According to r²SCAN+rVV10, W3AsTe5 (C2/m) has a density of 9.45 g/cm³, an energy above competing phases of 48 meV/atom, a cohesive energy of 4.59 eV/atom and a states at Fermi level of 0.31 per eV per atom.